Calculated properties

Within MS-PBEl, Ga2STe2 (I41md) (remark: doubtful) is found to have an effective mass of electrons of 1.85 m₀.

CaMgB6O8(OH)6·3H2O (P2/c) was studied in DFT-r2SCAN, where its effective mass of electrons equals 0.60 m₀.

rhombohedral Li2HgMnCl6 (R3) was studied in r2SCAN+U, where its effective mass of electrons equals 0.74 m₀.

orthorhombic KAg2AsO4 (I222) was studied in DFT-r2SCAN, where its effective mass of electrons equals 0.35 m₀.

monoclinic NaFeCr2O8 (C2/m) was studied in r2SCAN+U, where its effective mass of electrons equals 3.40 m₀.

orthorhombic PbCN2 (Pnma) was studied in r2SCAN+rVV10, where its effective mass of electrons equals 0.51 m₀.

monoclinic B2SbAs (Cm) (+3% uniaxial strain along [100], other dimensions held) was studied in WC, where its effective mass of electrons equals 0.28 m₀.

orthorhombic CuP4S3Br (Cmce) was studied in r2SCAN+rVV10, where its effective mass of electrons equals 1.60 m₀.

Within rev-vdW-DF2, monoclinic AlBr2I (C2/m) is found to have an effective mass of electrons of 0.93 m₀.

Pb3GeS3Se (Pmmm) was studied in DFT-HSE06, where its effective mass of electrons equals 0.16 m₀.

Within DFT-r2SCAN, monoclinic CsNd(SeO3)2 (C2/c) is found to have an effective mass of electrons of 2.00 m₀.

monoclinic Ba4Te3F2 (C2/m) was studied in r2SCAN+rVV10, where its effective mass of electrons equals 0.48 m₀.

Within DFT-r2SCAN, monoclinic K3VO2S2 (P21/c) is found to have an effective mass of electrons of 3.40 m₀.

tetragonal TlHBr2 (I4/mcm) (+1.5% shear strain between [110] and [001]) was studied in TASK, where its effective mass of electrons equals 0.40 m₀.

orthorhombic SrCrPa2O8 (Cmmm) was studied in DFT-r2SCAN, where its effective mass of electrons equals 7.10 m₀.

Within rVV10, perfluoronaphthalene (C10F8) (+2.4% uniaxial strain along [010], other dimensions held) (remark: doubtful) is found to have an effective mass of electrons of 8.04 m₀.

Within mBJ, tetragonal ZnTl2Cl2 (I4/mmm) is found to have an effective mass of electrons of 0.39 m₀.

monoclinic CsBi4Te6 (C2/m) (+2% biaxial strain in the (100) plane, other dimensions held) was studied in DFT-HSE06, where its effective mass of electrons equals 0.36 m₀.

rhombohedral PbCd6S7 (R3m) was studied in DFT-r2SCAN, where its effective mass of electrons equals 0.25 m₀.

Within DFT-r2SCAN, rhombohedral CaSnSe2 (R-3m) is found to have an effective mass of electrons of 0.23 m₀.

monoclinic InAl3AsSb3 (Pm) was studied in DFT (LDA) (remark: doubtful: the gap is so narrow that the bands may be inverted), where its effective mass of electrons equals 0.08 m₀.

rhombohedral Mg2BeCdS4 (R3m) was studied in DFT-r2SCAN, where its effective mass of electrons equals 0.37 m₀.

Within r2SCAN+U, orthorhombic WOF3 (P212121) is found to have an effective mass of electrons of 1.40 m₀.

monoclinic HgScOSe (C2/m) was studied in DFT-PBEsol, where its effective mass of electrons equals 0.97 m₀.

monoclinic Cs4Rb2ZnCoO5 (Cm) was studied in r2SCAN+U, where its effective mass of electrons equals 0.45 m₀.

rhombohedral LaAlO3 (R-3c) was studied in MGGAC, where its effective mass of electrons equals 0.73 m₀.

Within r2SCAN+U, LiCrSnF6 (P312) is found to have an effective mass of electrons of 1.90 m₀.

Within r2SCAN+U+rVV10, trigonal Cr3TeBr7 (P3m1) is found to have an effective mass of electrons of 1.70 m₀.

trigonal SrZn2P2 (P-3m1) was studied in DFT-r2SCAN, where its effective mass of electrons equals 0.34 m₀.

Within DFT-r2SCAN, monoclinic Ca2SiS4 (P21/m) is found to have an effective mass of electrons of 0.65 m₀.

Cu2GaAlS4 (I-4) (-3% uniaxial strain along [110]) was studied in DFT-r2SCAN, where its effective mass of electrons equals 0.23 m₀.

Within r2SCAN+rVV10, monoclinic BaZrBr6 (C2/m) is found to have an effective mass of electrons of 1.90 m₀.